Simulation summary

## Sr2GaSi2 in C2/m
r2SCAN results
mean atoms-in-molecules (AIM) basin volume for Sr: 20.6 Å^3
mean atoms-in-molecules (AIM) basin volume for Ga: 25.9 Å^3
mean atoms-in-molecules (AIM) basin volume for Si: 30.5 Å^3